Computed values

## Y2NiZn (No. 38)
PBEsol+DMFT results
electronic heat capacity coefficient γ: 9.468 mJ/(mol K²)

## Hf6NiRh5 (Immm)
r2SCAN results
energy above hull: 73 meV/atom
cohesive energy: 6.63 eV/atom
states at Fermi level: 0.63 per eV per atom
unenhanced Sommerfeld coefficient: 17.8 mJ/(mol K²)
density: 13.38 g/cm³
formation energy with spin-orbit coupling: -0.806 eV/atom

## 312 MAX phase Ti3GeC2
r2SCAN+DMFT at 600 K with a fixed double counting, paramagnetic results
paramagnet's gap by DMFT: 0.0 eV
mass enhancement by DMFT: 1.10
electronic heat capacity coefficient γ by DMFT, per formula unit: 5.0 mJ/(mol K²)
largest instantaneous local moment along one axis by DMFT: 1.53 μB
paramagnet's largest lasting local moment along one axis by DMFT: 0.09 μB
experiment: band gap 0 eV (MAX phase, a metal, no gap), Sommerfeld coefficient 6.42 mJ/(mol K²) (MAX phase, low-temperature heat capacity)

## Ca3Zn8 (Immm)
r2SCAN results
energy above hull: 30 meV/atom
cohesive energy: 1.91 eV/atom
states at Fermi level: 0.51 per eV per atom
unenhanced Sommerfeld coefficient: 13.2 mJ/(mol K²)
density: 4.79 g/cm³

## CoNi7Si8 (No. 2)
r2SCAN, harmonic results
vibrational entropy at 298 K by r2SCAN: 357 J/(mol K)
highest phonon at Γ without the LO shift by r2SCAN: 423 cm⁻¹
most imaginary phonon (negative, or 0 if there is none) by r2SCAN: 0 cm⁻¹
lowest optical phonon at Γ (negative if imaginary) by r2SCAN: 125 cm⁻¹
mean phonon frequency by r2SCAN: 267 cm⁻¹
zero-point energy by r2SCAN: 49.7 meV per atom

## AlTe (No. 194)
r2SCAN+rVV10 results
isochoric heat capacity (50 K): 17.4 J/(mol K)
isochoric heat capacity (100 K): 29.6 J/(mol K)
isochoric heat capacity (200 K): 41.8 J/(mol K)
isochoric heat capacity (298 K): 45.8 J/(mol K)
isochoric heat capacity (600 K): 48.8 J/(mol K)
isochoric heat capacity (1000 K): 49.4 J/(mol K)

## Y5Sc4Rh4 (No. 87)
r2SCAN results
energy above hull: 54 meV/atom
cohesive energy: 5.11 eV/atom
states at Fermi level: 0.97 per eV per atom
unenhanced Sommerfeld coefficient: 29.6 mJ/(mol K²)
density: 5.79 g/cm³

## LaIrF7 (P21/c)
r2SCAN results
isochoric heat capacity (50 K): 49.5 J/(mol K)
isochoric heat capacity (100 K): 106.2 J/(mol K)
isochoric heat capacity (200 K): 163.8 J/(mol K)
isochoric heat capacity (298 K): 189.0 J/(mol K)
isochoric heat capacity (600 K): 214.2 J/(mol K)
isochoric heat capacity (1000 K): 220.5 J/(mol K)